Q: What does PBEsol+DMFT give for a (110) film of Co2PtAl3 (about 8 Å thick (on the ordered crystal's own axes), with Ga for the outermost Al)?
A: The electronic heat capacity coefficient γ is 19.944 mJ/(mol K²).

Q: What does PBEsol+DMFT give for RuZn6 (space group Fm-3m)?
A: The electronic heat capacity coefficient γ is 6.867 mJ/(mol K²).

Task: estimate the PBEsol+DMFT result for Mo2GaC (space group R3m).
Answer: electronic heat capacity coefficient γ 4.820 mJ/(mol K²)

Q: What does PBEsol+DMFT give for TiAg3 (space group I4/mmm)?
A: The electronic heat capacity coefficient γ is 17.512 mJ/(mol K²).